DFT results

Calculations on In₃Mg (space group Pm-3m) with r²SCAN yield an energy of formation of -0.1 eV per atom.

With r²SCAN, we obtain for Au₂Ge₂LaSr (space group Imm2) an energy of formation of -0.8 eV per atom.

Calculations on O₄PbRa₂ (space group I4/mmm) with r²SCAN yield an energy of formation of -2.1 eV per atom.

Calculations on LiCaVO4 (space group Cmcm) with r²SCAN yield an energy of formation of -2.9 eV per atom.

With r²SCAN, we obtain for O₂₄Te₇U (space group R-3) an energy of formation of -1.2 eV per atom.

With RPA@r2SCAN, we obtain for CdGaIrNi (space group F-43m) (remark: doubtful: it includes the strain energy of another functional's geometry) an energy of formation of -0.1 eV per atom.

Calculations on Hf2CAs (space group P63/mmc) with r²SCAN yield an energy of formation of -1.1 eV per atom.

With r²SCAN, we obtain for Mg2Zn5S5Se2 (space group R3m) an energy of formation of -1.1 eV per atom.

With vdW-DF-cx, we obtain for SrPb2SnTe4 (space group P4/mmm) (remark: doubtful: it includes the strain energy of another functional's geometry) an energy of formation of -0.8 eV per atom.

Calculations on YZnAl (space group Pnma) with r²SCAN yield an energy of formation of -0.5 eV per atom.

With PET-OMat-S (machine-learned potential), we obtain for Ca₃N₃V (space group Cmcm) an energy of formation of -1.1 eV per atom.

With r2SCAN+U, we obtain for Br₂NpO₆Pu (space group C2/m) an energy of formation of -2.1 eV per atom.

Calculations on NiTe (space group P4/nmm) with r2SCAN+rVV10 yield an energy of formation of -0.2 eV per atom. Measurements on NiTe (NiAs type, P63/mmc) find a formation enthalpy of -8.52 kcal/mol (298 K).

With LDA, we obtain for CoNbPdSi₂ (space group I-4m2) (remark: doubtful: it includes the strain energy of another functional's geometry) an energy of formation of -0.5 eV per atom.

Calculations on Cd₂Hg₂SSe₂Te (space group Amm2) with HSE (remark: doubtful: it includes the strain energy of another functional's geometry) yield an energy of formation of -0.5 eV per atom.

Calculations on titanium monosilicide (TiSi) (space group Cmcm) with r²SCAN yield an energy of formation of -0.8 eV per atom. When TiSi (Pnma) is measured, the formation enthalpy is -39.2 kcal/mol (298 K).

With LDA, we obtain for LiScTe₂ (space group R3m) (remark: doubtful: it includes the strain energy of another functional's geometry) an energy of formation of -1.1 eV per atom.

With r²SCAN, we obtain for Ni₄PtV₃ (space group I4/mmm) an energy of formation of -0.2 eV per atom.

Calculations on caesium iodate (CsIO₃) (space group R3m) with B3LYP yield an energy of formation of -0.9 eV per atom. Experimentally, CsIO3 (phase not stated) has a formation enthalpy of -526.3 kJ/mol (298 K).

With r²SCAN, we obtain for La2AgAuGe2 (space group P3m1) an energy of formation of -0.8 eV per atom.

With r²SCAN, we obtain for BaMg₂PdZn (space group P4/mmm) an energy of formation of -0.3 eV per atom.

With r²SCAN, we obtain for Ra2HgSn (space group Fm-3m) an energy of formation of -0.6 eV per atom.

With r²SCAN, we obtain for BClO₇Tm₄ (space group P2₁/c) an energy of formation of -3.7 eV per atom.

Calculations on C₁₄H₉IN₄O₂ (space group P-1) with r2SCAN+rVV10 yield an energy of formation of 0.1 eV per atom.

With r²SCAN, we obtain for CoPd₉Zn₂ (space group P4/mmm) an energy of formation of -0.2 eV per atom.

With r2SCAN+rVV10, we obtain for Se₅Sn₃ (space group C2/m) an energy of formation of -0.4 eV per atom.

Calculations on As₄Ge₂MgZn (space group I-4) with TM yield an energy of formation of -0.2 eV per atom.

With r²SCAN, we obtain for chalcopyrite AlGaP₂ an energy of formation of -0.6 eV per atom.

With LDA, we obtain for GeO₄Si (space group Cmmm) an energy of formation of -2.5 eV per atom.

With r²SCAN, we obtain for TiVGe (space group I4/mmm) an energy of formation of -0.6 eV per atom.

With LDA, we obtain for CoScSi₂Ti (space group C2/m) (remark: doubtful: it includes the strain energy of another functional's geometry) an energy of formation of -0.9 eV per atom.

Calculations on K2GeI2Cl2 (space group I4/mmm) with r2SCAN+rVV10 yield an energy of formation of -1.4 eV per atom.